Simulation summary

| Crystal | Space group | Method | Result |
|---|---|---|---|
| CuAlMo2O8 | P-1 | r2SCAN meta-GGA | energy of formation -2.1 eV per atom |
| Y3Si5 | Fdd2 | r2SCAN meta-GGA | resistivity at 300 K 77 μΩ cm |